| Formula | Space group | System | Functional | Result | experimental value |
|---|---|---|---|---|---|
| Al3CoNi2 | #123 | - | PBEsol+DMFT | γ 6.720 mJ/(mol K²) | - |
| ZrVS2 | #51 | - | PBEsol+DMFT | γ 28.128 mJ/(mol K²) | - |
| Mg2SnF6 | #162 | - | DFT (r2SCAN) | constant-volume heat capacity at 50 K 41.4 J/(mol K); constant-volume heat capacity at 100 K 94.5 J/(mol K); constant-volume heat capacity at 200 K 162.9 J/(mol K); constant-volume heat capacity at 298 K 191.7 J/(mol K); constant-volume heat capacity at 600 K 215.1 J/(mol K); constant-volume heat capacity at 1000 K 221.4 J/(mol K) | - |
| Eu2MnSbO7 | #74 | - | r²SCAN+U | ΔE_hull 0.0 meV/atom; D(EF) 0.48 per eV per atom; bare electronic specific heat coefficient γ 12.4 mJ/(mol K²); ρ 7.13 g/cm^3; spin-orbit-corrected formation energy per atom -2.591 eV atom⁻¹ | - |
| Ag6MnGeS8 | #216 | - | DFT (r2SCAN) | constant-volume heat capacity at 50 K 149 J/(mol K); constant-volume heat capacity at 100 K 250 J/(mol K); constant-volume heat capacity at 200 K 341 J/(mol K); constant-volume heat capacity at 298 K 370 J/(mol K); constant-volume heat capacity at 600 K 392 J/(mol K); constant-volume heat capacity at 1000 K 397 J/(mol K) | - |
| TiNbAl2 | #123 | - | DFT (r2SCAN) | lowest ω_opt(Γ) (< 0 if imaginary) 244.8 cm-1; direction-averaged CLTE at 300 K 7.822 ppm/K; Grüneisen parameter at 300 K 1.414; isobaric heat capacity Cp at T = 300 K 91.24 J/(mol K); S at 298.15 K 98.96 J/(mol K) | - |
| Na2B2S5 | #62 | - | DFT (r2SCAN) | constant-volume heat capacity at 50 K 61.2 J/(mol K); constant-volume heat capacity at 100 K 109.8 J/(mol K); constant-volume heat capacity at 200 K 156.6 J/(mol K); constant-volume heat capacity at 298 K 180.0 J/(mol K); constant-volume heat capacity at 600 K 208.8 J/(mol K); constant-volume heat capacity at 1000 K 217.8 J/(mol K) | - |
| Au7Zn2 | P-3m1 | - | DFT (r2SCAN) | ΔE_hull 39 meV/atom; E_coh 3.08 eV atom⁻¹; D(EF) 0.28 per eV per atom; bare electronic specific heat coefficient γ 6.03 mJ/(mol K²); ρ 16.55 g/cm^3; spin-orbit-corrected formation energy per atom -0.096 eV atom⁻¹ | - |
| NaSrFe2Cl8 | #12 | - | r²SCAN+U+rVV10 | ΔE_hull 95 meV/atom; D(EF) 0.84 per eV per atom; bare electronic specific heat coefficient γ 23.8 mJ/(mol K²); ρ 2.56 g/cm^3 | - |
| Ca6Zn5Si | #65 | - | DFT (r2SCAN) | ΔE_hull 67 meV/atom; E_coh 2.32 eV atom⁻¹; D(EF) 0.47 per eV per atom; bare electronic specific heat coefficient γ 13.3 mJ/(mol K²); ρ 3.42 g/cm^3 | - |
| HgZnS2 | #156 | - | DFT (PBEsol) | lowest ω_opt(Γ) (< 0 if imaginary) 36.79 cm-1; direction-averaged CLTE at 300 K 4.271 ppm/K; basal-plane linear expansion coefficient α⊥ at 300 K 5.396 ppm/K; linear thermal expansivity along c at 300 K 2.020 ppm/K; Grüneisen parameter at 300 K 0.486; isobaric heat capacity Cp at T = 300 K 92.44 J/(mol K) | - |
| Be5Fe | #216 | +3% uniaxial strain along [001], other dimensions held | PBEsol+DMFT | γ 28.104 mJ/(mol K²) | - |
| MgTi2Pt3 | P4/mmm | - | DFT (r2SCAN) | ΔE_hull 10 meV/atom; E_coh 5.66 eV atom⁻¹; D(EF) 0.44 per eV per atom; bare electronic specific heat coefficient γ 6.24 mJ/(mol K²); ρ 12.65 g/cm^3; spin-orbit-corrected formation energy per atom -0.955 eV atom⁻¹ | - |
| ErNiSi3 | Cmmm | - | r²SCAN, harmonic, at constant volume | harmonic phonon specific heat Cph at 298 K using the r2SCAN functional 109.0 J/(mol K) | - |
| Fe3Pb2 | #166 | on the lattice of Fe3Sn2 | PBEsol+DMFT | γ 125.15 mJ/(mol K²) | - |
| Sc2HfInC | #123 | - | DFT (r2SCAN) | ΔE_hull 25 meV/atom; E_coh 5.62 eV atom⁻¹; D(EF) 0.39 per eV per atom; bare electronic specific heat coefficient γ 4.60 mJ/(mol K²); ρ 7.11 g/cm^3; spin-orbit-corrected formation energy per atom -0.737 eV atom⁻¹ | - |
| Sr2Ni3 | #64 | - | PBEsol+DMFT | γ 8.705 mJ/(mol K²) | - |
| Sc10PdAg3 | #194 | - | DFT (r2SCAN) | ΔE_hull 0.0 meV/atom; E_coh 4.08 eV atom⁻¹; D(EF) 0.51 per eV per atom; bare electronic specific heat coefficient γ 16.8 mJ/(mol K²); ρ 4.78 g/cm^3 | - |
| HfVS4 | #164 | - | PBEsol+DMFT | γ 33.636 mJ/(mol K²) | - |
| AgTaNbS4 | #156 | - | r²SCAN+rVV10 | ΔE_hull 18 meV/atom; E_coh 5.42 eV atom⁻¹; D(EF) 0.36 per eV per atom; bare electronic specific heat coefficient γ 5.88 mJ/(mol K²); ρ 6.46 g/cm^3; spin-orbit-corrected formation energy per atom -1.045 eV atom⁻¹ | - |
| K3ScTe3 | #12 | - | r²SCAN+rVV10, harmonic | upper bound over lower bound of the lowest forbidden phonon frequency range (DFT-r2SCAN, 1 if there is none) 1.15; zero-point energy (ZPE) calculated with r2SCAN 19.7 meV/atom; vibrational contribution to the entropy at 298 K using the r²SCAN functional 331.1 J/(mol K) | - |
| V4W3Mo | #47 | - | DFT (r2SCAN) | ΔE_hull 7 meV/atom; E_coh 6.12 eV atom⁻¹; D(EF) 0.79 per eV per atom; bare electronic specific heat coefficient γ 14.96 mJ/(mol K²); ρ 12.29 g/cm^3; spin-orbit-corrected formation energy per atom -0.086 eV atom⁻¹ | - |
| NbVCP | P63mc | - | DFT (r2SCAN) | ΔE_hull 49 meV/atom; E_coh 6.33 eV atom⁻¹; D(EF) 0.40 per eV per atom; bare electronic specific heat coefficient γ 3.76 mJ/(mol K²); ρ 6.28 g/cm^3 | - |
| CaNi2O4 | P21/m | - | harmonic phonons (r²SCAN, with PBEsol+U's Born charges) | vibrational contribution to the entropy at 298 K using the r²SCAN functional 113.4 J/(mol K); harmonic phonon specific heat Cph at 298 K using the r2SCAN functional 131.6 J/(mol K); r2SCAN maximum zone-center phonon frequency without the nonanalytic correction 601 cm-1; frequency of the leading phonon instability in r²SCAN (negative, 0 if no mode is unstable) 0 cm-1; min. optical phonon freq. at Γ (DFT-r2SCAN, neg. if imag.) 163 cm-1; average phonon frequency ⟨ω⟩ calculated with r2SCAN 375 cm-1 | - |
| LiZnF3 | #161 | - | r²SCAN, harmonic | vibrational contribution to the entropy at 298 K using the r²SCAN functional 111.5 J/(mol K); r2SCAN maximum zone-center phonon frequency without the nonanalytic correction 493 cm-1; frequency of the leading phonon instability in r²SCAN (negative, 0 if no mode is unstable) 0 cm-1; min. optical phonon freq. at Γ (DFT-r2SCAN, neg. if imag.) 153 cm-1; average phonon frequency ⟨ω⟩ calculated with r2SCAN 281 cm-1; zero-point energy (ZPE) calculated with r2SCAN 52.2 meV/atom | - |
| Pd | Fm-3m | - | PBEsol+DMFT | γ 6.681 mJ/(mol K²) | Sommerfeld coefficient = 9.42 mJ/(mol K²) (low-temperature calorimetry) |
| LiCeZr2N4 | Cmcm | - | DFT (r2SCAN) | ΔE_hull 0.0 meV/atom; E_coh 6.22 eV atom⁻¹; D(EF) 0.40 per eV per atom; bare electronic specific heat coefficient γ 7.52 mJ/(mol K²); ρ 6.55 g/cm^3 | - |
| L12 Fe3Ga | #221 | - | DFT (r2SCAN) | entropy of lattice vibrations at 50 K 5.2 J/(mol K); entropy of lattice vibrations at 100 K 27.6 J/(mol K); entropy of lattice vibrations at 200 K 75.2 J/(mol K); entropy of lattice vibrations at 298 K 110.0 J/(mol K); entropy of lattice vibrations at 600 K 176.8 J/(mol K); entropy of lattice vibrations at 1000 K 226.8 J/(mol K) | - |
| Y2ScAuC | #123 | - | DFT (r2SCAN) | ΔE_hull 79 meV/atom; E_coh 5.27 eV atom⁻¹; D(EF) 0.85 per eV per atom; bare electronic specific heat coefficient γ 10.05 mJ/(mol K²); ρ 6.81 g/cm^3; spin-orbit-corrected formation energy per atom -0.631 eV atom⁻¹ | - |
| La4ZnTe3 | #65 | - | r²SCAN+rVV10, harmonic | highest phonon frequency calculated with r2SCAN 159 cm-1; vibrational contribution to the entropy at 298 K using the r²SCAN functional 355.2 J/(mol K); frequency of the leading phonon instability in r²SCAN (negative, 0 if no mode is unstable) 0 cm-1; one-dimensional root-mean-square displacement of zinc at 0 K from dispersion-corrected r2SCAN 0.0506 Å; zinc phonon band centre ωav (r2SCAN) 111 cm-1; zinc mean force constant ⟨F⟩ calculated with r2SCAN 50 N/m | - |
| Sr2MnIr3Ge4 | P-4m2 | - | DFT (r2SCAN) | ΔE_hull 95 meV/atom; E_coh 4.95 eV atom⁻¹; D(EF) 0.56 per eV per atom; bare electronic specific heat coefficient γ 13.1 mJ/(mol K²); ρ 9.54 g/cm^3; spin-orbit-corrected formation energy per atom -0.569 eV atom⁻¹ | - |
| schafarzikite-type NiSb2O4 | - | - | r²SCAN+U | constant-volume heat capacity at 50 K 30.8 J/(mol K); constant-volume heat capacity at 100 K 67.2 J/(mol K); constant-volume heat capacity at 200 K 114.1 J/(mol K); constant-volume heat capacity at 298 K 138.6 J/(mol K); constant-volume heat capacity at 600 K 163.8 J/(mol K); constant-volume heat capacity at 1000 K 170.1 J/(mol K) | - |